Calculated properties

LiPdH (P4/mmm, #123), element: Pd; a learned potential, harmonic, on a structure that the potential relaxed and DFT didn't; upper edge divided by lower edge of the lowest-frequency gap in the phonon spectrum computed with a machine-learning force field (1 without a gap): 1.42; E_ZP (ML potential): 92.4 meV/atom; vibrational contribution to the entropy at T = 298 K (ML potential): 56.4 J/(mol K); average vibrational frequency of Pd from a machine-learning potential: 129 cm-1; single-axis rms vibrational amplitude of palladium at 298 K with a machine learning interatomic potential: 0.081 Å